gallium aluminum antimonide (GaAl2Sb3) (#21) was studied in r2SCAN, where its transverse elastic wave velocity in the polycrystal equals 2.674 km/s and its Debye temperature (elastic) equals 286.5 K. Within HSE06, calcium iron silicide (CaFe2Si2) (#139) (uniaxial strain ε = -2% along [100]) (remark: doubtful) is found to have a lowest zone-centre optic mode frequency (negative when imaginary) of 140.6 1/cm. Within MACE-MPA-0 (machine-learned potential), NdY2O4Cl (#123) is found to have an E_form of -3.32 eV/atom. Within r2SCAN, YTi2 (Cmcm) is found to have an Im ε_inter at ħω = 3 eV of 14 and an Im ε_inter at ħω = 5 eV of 6.4. Within HSE06, Sr3Cr2O8 (C2) is found to have a maximum absolute local magnetic moment on Cr (atomic-sphere integration) of 0.77 μB. Within HSE06, a (10-1)-oriented surface of copper molybdenum oxide (Cu2MoO5) (#12) (terminated by O over O, from the bulk band edges) is found to have a surface EA of 4.84 eV. Within r²SCAN and r²SCAN+rVV10, barium magnesium antimonide (Ba2MgSb2) (#36) is found to have an ε(0) of 14.8. titanium niobium oxide (TiNbO4) (#18) was studied in r²SCAN+U, where its calculated density equals 5.03 g/cm³. amorphous Al81Ta7Hf6La6 oxide was studied in r²SCAN+rVV10 (remark: a learned potential made the glass), where its mass density (ρ) equals 4.46 g/cm³. yttrium copper phosphide (YCu3P2) (#164) was studied in PBEsol, where its D(E) averaged from about 0.2 eV below to about 0.2 eV above E_F equals 0.088 states/eV per atom, its elastic modulus C11 equals 244.7 GPa, its elastic modulus C12 equals 103.5 GPa, its elastic modulus C13 equals 78.90 GPa, its elastic modulus C33 equals 179.2 GPa and its elastic modulus C44 equals 35.28 GPa. Within perturbation theory (r²SCAN), chalcopyrite BeGeP2 is found to have a high-frequency dielectric constant used as input to AMSET of 9.6. silver mercury tin sulfide (Ag2HgSnS4) (#121) was studied in HSE06 with spin–orbit coupling, where its thermopower S (undoped, a direction, 600 K) equals -561 μV K⁻¹, its thermopower S (undoped, a direction, 900 K) equals -363 μV K⁻¹, its c-axis Seebeck coefficient α_c (undoped, T = 600 K) equals -533 μV K⁻¹ and its c-axis Seebeck coefficient α_c (undoped, T = 900 K) equals -349 μV K⁻¹. Within r2SCAN, CdGeP2 chalcopyrite is found to have a shear modulus of 39 GPa and a modulus of elasticity of 99 GPa. magnesium iridium palladium boride (MgIrPd2B) (#123) was studied in r2SCAN, where its main component V_zz of the EFG tensor at Mg equals 0.87 ×10²¹ V/m², its EFG asymmetry (Mg) equals 0.00, its absolute value of the nuclear quadrupole coupling constant of magnesium equals 4.18 MHz and its highest Mg NQR frequency equals 1.26 MHz. Within r2SCAN, Hg6Si2O7 (C2/m) (at 300 K) is found to have a frequency at which the normalised accumulated lattice thermal conductivity reaches 50% of 34 1/cm and a frequency at which the normalised accumulated lattice thermal conductivity reaches 90% of 174 1/cm. Within r2SCAN, the 119Sn Mössbauer parameters of ScPdCuSn intermetallic (#216) is found to have a Sn IS vs. CaSnO3 or SnO2 of 1.39 mm/s and a Sn quadrupole splitting of 0.00 mm/s. ordered Nb3Al0.5Ga0.5 (#200) was studied in optB86b-vdW, where its D(E) averaged from about 0.2 eV below to about 0.2 eV above E_F equals 1.427 states/eV per atom. La2Ni4PdP3 (P-4m2) was studied in r2SCAN, where its unscreened Drude plasma frequency ħω_p equals 3.16 eV, its lowest bare plasma energy over all polarisations equals 1.85 eV, its ħω of the lowest plasmon equals 15.09 eV, its solar absorptance of an opaque sample equals 49 %, its luminous transmittance T_lum for a 10 nm thin film equals 30 % and its width of the hyperbolic frequency range equals 0.00 eV. Within PBE0, a complex of a substitutional Al impurity at the Ga site and a substitutional N impurity at the O site in β-Ga2O3 (remark: Al_Ga–N_O(+5) may not be converged; Al_Ga–N_O(+4) has rearranged away from the named sites; the host may rearrange around Al_Ga–N_O(+4); the host may rearrange around Al_Ga–N_O(+5)) is found to have a transition level ε(5+/4+) measured from the VBM of 0.99 eV. Within HSE06 with spin–orbit coupling, negative charge carriers (e⁻) in augelite (Al2(PO4)(OH)3) is found to have a 300 K Seebeck coefficient when doped to 1e+18 carriers per cubic centimeter of -400 μV K⁻¹, a 300 K Seebeck coefficient when doped to 1e+19 carriers per cubic centimeter of -209 μV K⁻¹ and a 300 K Seebeck coefficient when doped to 1e+20 carriers per cubic centimeter of -67 μV K⁻¹. Within HSE06, tin lead germanide (SnPbGe4) (#44) is found to have a lowest zone-centre optic mode frequency (negative when imaginary) of 35.01 1/cm. Within r2SCAN, rubidium chromium sulfide (RbCr5S8) (#12) is found to have a distance to the convex hull of 0.0 meV/atom, a cohesive energy (E_coh) of 4.14 eV/atom and a calculated density of 3.76 g/cm³. CeGdO2I2 (#99) was studied in r²SCAN+rVV10, where its magnitude of the spin contribution to the cerium magnetic moment in the presence of SOC equals 0.92 μB and its magnitude of the spin contribution to the gadolinium magnetic moment in the presence of SOC equals 6.83 μB. Within HSE06, Cs5RbIn2Bi2As2 (#12) is found to have a calculated min. direct gap of 1.13 eV and a calculated fundamental gap including spin–orbit effects of 0.82 eV. titanium manganese silicide (Ti3Mn2Si3) (#63) was studied in r2SCAN, where its E_form equals -0.61 eV/atom. Within SevenNet-0 (machine-learned potential), MgZn3S2Se2 (#6) is found to have an E_form of -0.88 eV/atom. a cubic Si(110)/tetragonal AgGaS2(110) stack was studied in r²SCAN+rVV10 with dielectric-dependent hybrid r²SCAN band edges (remark: this method missed its lab check), where its valence-band offset (Si minus AgGaS2) equals 1.30 eV and its conduction-band offset (Si minus AgGaS2) equals -0.24 eV. Within CCSD(T) embedded in RPA+, H migration by the interstitial mechanism in InGaAs2 (ordered zinc-blende, charge +1) (remark: The program warned of gap_may_close; The region's orbitals weren't clearly set apart from the rest in both structures, so the two regions may not be alike) is found to have a migration energy barrier in the [0 1 0] direction of 0.74 eV. Within r²SCAN with spin–orbit coupling, francium potassium chromium oxide (FrK2CrO4) (#121) is found to have a net spin magnetization of 0.07 T. Within r2SCAN, Cu2In2TeS3 (#5) is found to have a centroid of the occupied Te 5s PDOS (E_VBM = 0) of -11.51 eV, a 5p orbital population per Te atom (occupied states) of 4.5, a centroid of the occupied Te 5p PDOS (E_VBM = 0) of -3.02 eV, a 3p orbital population per S atom (occupied states) of 4.8 and a centroid of the occupied S 3p PDOS (E_VBM = 0) of -4.07 eV. Within r²SCAN+rVV10, an Ag(111)/ZrO2-terminated BaZrO3(001) stack (remark: this method failed a lab check: a work of adhesion's change between two substrates) is found to have an interfacial work of separation of 0.82 J m-2, an adhesion work (no more than twice the surface energy of the metal) of 0.82 J m-2 and a Young–Dupré contact angle of 110 deg. Within r2SCAN, copper gallium silicide (Cu6GaSi) (#25) is found to have an Im ε_inter at ħω = 0.5 eV of 112, an Im ε_inter at ħω = 0.75 eV of 41, an Im ε_inter at ħω = 1 eV of 19, an Im ε_inter at ħω = 1.25 eV of 9.9, an Im ε_inter at ħω = 1.5 eV of 6.1 and an Im ε_inter at ħω = 2 eV of 4.6.